Simulation summary

PBEsol on HSE06 bands + spin-orbit coupling run on wurtzite ZnS (space group P63mc), holes finished: all-valley density-of-states mass m_DOS at room temperature = 1.1 mₑ, effective DOS at room temperature = 3.0 ×10¹⁹ per cm³, modeled Seebeck coefficient at a carrier concentration of 1 × 10¹⁸ cm⁻³ and 300 K = 490 μV K⁻¹, modelled peak thermoelectric power factor at room temperature = 8.3 μW/(cm K²), ε_inf = 5.20, ε_s = 8.3